When NiCu3Ag2 in P-3m1 (uniaxial [0001] strain of -1%) is calculated with OFR2, the volume per atom is 13.1 A^3/atom.
When Mg2Hg2S3Se in R3m is calculated with DFT-PBEsol, the volume per atom is 24.7 A^3/atom.
When PbSnZnSe3 in I4mm (at 4 GPa) is calculated with DFT-HSE06, the volume per atom is 24.2 A^3/atom.
When Na2TiWN4 in I-4 is calculated with PBEsol0+SOC, the volume per atom is 14.4 A^3/atom.
We ran HSE12s on FeSi in Pm-3m and found that its volume per atom is 9.8 A^3/atom.
We ran DFT-r2SCAN on Tl3Sr2YO8 in P21/m and found that its volume per atom is 14.6 A^3/atom.
We ran rVV10 on BaS2O6 in R3 and found that its volume per atom is 19.6 A^3/atom.
We ran MACE-MPA-0 (machine-learned potential) on MgY2Rh2 in Immm and found that its volume per atom is 21.3 A^3/atom.
When Ti5N4 in I4/m is calculated with DFT-PBEsol, the volume per atom is 10.3 A^3/atom.
When NaBr·H2O in Pmma is calculated with r²SCAN+rVV10, the volume per atom is 15.4 A^3/atom.
When CaZrN2 in R-3m is calculated with DFT-HSE06, the volume per atom is 13.2 A^3/atom.
We ran r²SCAN+rVV10 on YPSe3S in P-1 and found that its volume per atom is 25.8 A^3/atom.
When Rb2BaSnI6 in R3 is calculated with DFT-r2SCAN, the volume per atom is 51.3 A^3/atom.
When CsBeAs in P63/mmc is calculated with r²SCAN+rVV10, the volume per atom is 26.0 A^3/atom.
We ran DFT-PBEsol on Co2Pt3Cu2 in R3m (remark: doubtful) and found that its volume per atom is 13.0 A^3/atom.
We ran DFT-r2SCAN on Ni4Ge3As9 in Cm and found that its volume per atom is 17.8 A^3/atom.